Calculations on YScO3 (P63/mmc) with HSE yield a calculated least direct gap of 4.91 eV and a calculated band gap with spin-orbit coupling of 4.91 eV. In the lab, YScO3 (amorphous) shows a band gap of 6.0 eV (film).
With HSE, we obtain for KSrP (Pnma) a calculated least direct gap of 2.28 eV and a calculated band gap with spin-orbit coupling of 2.28 eV.
With HSE, we obtain for V4O5F7 (P2_1) a calculated least direct gap of 2.87 eV.
Calculations on molybdenum dibromide dioxide (Cc) with HSE yield a calculated least direct gap of 2.14 eV, a calculated band gap with spin-orbit coupling of 1.98 eV and a calculated least direct gap with spin-orbit coupling of 2.00 eV.
Calculations on CrVO4-type indium phosphate (Cmcm) with HSE yield a calculated least direct gap of 4.84 eV and a calculated band gap with spin-orbit coupling of 4.54 eV. Measurements on it find a band gap of 3.8 eV.
Calculations on Na2AgBiBr6 (R3) with HSE yield a calculated least direct gap of 3.77 eV, a calculated band gap with spin-orbit coupling of 2.56 eV and a calculated least direct gap with spin-orbit coupling of 2.77 eV.
With HSE, we obtain for TiRuIrIn (F-43m) a calculated least direct gap of 0.27 eV, a calculated band gap with spin-orbit coupling of 0.26 eV and a calculated least direct gap with spin-orbit coupling of 0.31 eV.
With HSE, we obtain for C14H18O3 (P1) a calculated least direct gap of 5.38 eV and a calculated band gap with spin-orbit coupling of 5.38 eV.
With HSE, we obtain for TlInCl2 (Amm2) a calculated least direct gap of 2.17 eV, a calculated band gap with spin-orbit coupling of 1.78 eV and a calculated least direct gap with spin-orbit coupling of 1.93 eV.
With r²SCAN, we obtain for magnesium orthovanadate (R-3m) a calculated least direct gap of 3.73 eV. Experiment gives Mg3V2O8 (Cmce) an optical gap of 3.85 eV (fundamental absorption boundary, optical absorption).
With HSE, we obtain for Sr4Mn3O10 (Cmce) a calculated least direct gap of 3.79 eV.
With HSE, we obtain for C10H18F6N4Si (P2_1/c) a calculated least direct gap of 5.86 eV and a calculated band gap with spin-orbit coupling of 5.81 eV.